* CeSF (P63/mmc): SevenNet-l3i5 (machine-learned potential) unit-cell volume 111.9 Å³, number of atoms in the cell 6
* SrPd6HgBi4 (P-1): r2SCAN unit-cell volume 528.7 Å³, number of atoms in the cell 24, volume per atom 22.03 Å³
* NiSi (Pmmn, no. 59): SCAN unit-cell volume (Z = 2) 44.83 Å³
* Pt2Pd8Sn (C2/m): PBEsol unit-cell volume (Z = 2) 329.7 Å³
* Sb (P63/mmc): optB88-vdW unit-cell volume 55.77 Å³, number of atoms in the cell 2, volume per atom 27.88 Å³
* AlB3N2Sb2 (Pmm2, no. 25): optB88-vdW unit-cell volume 125.1 Å³, number of atoms in the cell 8
* CoPt2NiAl4 (Pm, no. 6): LDA unit-cell volume (8 atoms) 106.3 Å³
* MgCd3S2Te2 (P3m1, no. 156): PET-OMAD-S (machine-learned potential) unit-cell volume 229.4 Å³, number of formula units Z 1, volume per atom 28.68 Å³
* Nd3Cu3Sb4 (I-43d, no. 220): HSEsol unit-cell volume 894.0 Å³, number of formula units Z 4, volume per atom 22.35 Å³
* CoRhAs2 (Pmc21): r2SCAN unit-cell volume (8 atoms) 114.9 Å³
* ScWMn11 (Cm, no. 8): PBE unit-cell volume (26 atoms) 319.0 Å³
* LiBa4Np3O12 (Im-3m, no. 229): r2SCAN unit-cell volume 652.4 Å³, number of atoms in the cell 40, volume per atom 16.31 Å³